First-principles data

Q: What does PBEsol+SOC give for PrSeCl [No. 129]?
A: The largest on-site spin moment is 1.895 Bohr magnetons and the maximum absolute local orbital moment is 1.764 Bohr magnetons.

Experimentally, unstrained MnCO3 (calcite, R-3c) has an ordered moment of 5 μB (for Mn).
Task: estimate the DFT (LDA) result for rhodochrosite (manganous carbonate) [No. 167] (+2% uniaxial strain along [0001]).
Answer: largest on-site spin moment 4.510 Bohr magnetons

Task: estimate the mBJ result for copper(II) niobate [No. 12] (remark: not the ground state).
Answer: largest on-site spin moment 0.832 Bohr magnetons

Task: estimate the DFT-HSE06 result for VMoSe₂Te₂ [No. 156].
Answer: largest on-site spin moment 1.366 Bohr magnetons